Formula  Space group  Theory  Result
zinc blende SiC  -  PBE  volume of the conventional unit cell (8 atoms) 83.63 Å³
Rb2GeBr3Cl2I  Cm  PBEsol  volume of the conventional unit cell 576.2 Å³; number of atoms in the cell 18
CsRuH2F8  C2/m  r2SCAN  volume of the conventional unit cell (24 atoms) 396.7 Å³; volume per atom 16.53 Å³
CuScGaF7  P-1  r²SCAN+D4  volume of the conventional unit cell (Z = 2) 272.4 Å³
PbCdSnSe3  P3m1  PET-OMAD-S (machine-learned potential)  volume of the conventional unit cell (6 atoms) 153.6 Å³
NdPd2As2  I4/mmm  r2SCAN  volume of the conventional unit cell 190.9 Å³; number of formula units Z 2
AcCl2F  P6_3/mmc  rev-vdW-DF2  volume of the conventional unit cell (8 atoms) 201.4 Å³
BaInTaO5  C2/c  PBEsol  volume of the conventional unit cell 497.3 Å³; number of atoms in the cell 32
TlGeBr3  Pnma  r²SCAN+rVV10  volume of the conventional unit cell 613.4 Å³; number of atoms in the cell 20
Li3SbTe4  Pm-3m  PBEsol  volume of the conventional unit cell (8 atoms) 203.8 Å³
FeN2  Pnnm  r²SCAN+rVV10  volume of the conventional unit cell (Z = 2) 44.76 Å³
Ga3AlN3Sb  P3m1  LDA  volume of the conventional unit cell (Z = 1) 116.3 Å³; volume per atom 14.53 Å³
In2Al6As6BiSb  Cm  r2SCAN  volume of the conventional unit cell 835.3 Å³; number of formula units Z 2; volume per atom 26.10 Å³
Pb4Si7C  P3m1  r²SCAN+SOC  volume of the conventional unit cell (Z = 1) 293.9 Å³
BaMg5Ge2  Immm  r2SCAN  volume of the conventional unit cell (Z = 2) 388.2 Å³
Fe6Zn2C  Fm-3m  r2SCAN  volume of the conventional unit cell 412.6 Å³; number of atoms in the cell 36; volume per atom 11.46 Å³
SrCaZnF6  Cmc2_1  r2SCAN  volume of the conventional unit cell 492.1 Å³; number of atoms in the cell 36
Ba3In2O6  I4/mmm  HSE06  volume of the conventional unit cell 380.4 Å³; number of formula units Z 2
SiGe3  P-4m2  r²SCAN+rVV10  volume of the conventional unit cell 87.41 Å³; number of formula units Z 1
FeCoSi4  Imma  MACE-MPA-0 (machine-learned potential)  volume of the conventional unit cell (Z = 8) 624.1 Å³
Sn4S2SeTe  Pm  PBEsol  volume of the conventional unit cell (8 atoms) 211.8 Å³; volume per atom 26.48 Å³
Nb3Cr  P4/mmm  HSE06  volume of the conventional unit cell 64.87 Å³; number of atoms in the cell 4; volume per atom 16.22 Å³
Y2NbBe4S  P-6m2  r2SCAN  volume of the conventional unit cell 127.7 Å³; number of atoms in the cell 8; volume per atom 15.96 Å³
Na2AgI2Cl  Immm  N12  volume of the conventional unit cell (Z = 2) 344.3 Å³